Calculated properties

Formula	Case	Theory	Adhesion energy between the two layers [J/m2]
PtSSe	2D sheet, bilayer, 180° twist, Se on top of S	PBE+D3(BJ)	0.273
molybdenum ditelluride (MoTe2)	2D sheet, two monolayers in the same orientation, tellurium above tellurium	rev-vdW-DF2	0.211
SnSSe	2D sheet, 180°-twisted bilayer, Se-on-Se stacking	PET-OMat-S+D3(BJ) (machine-learned potential)	0.324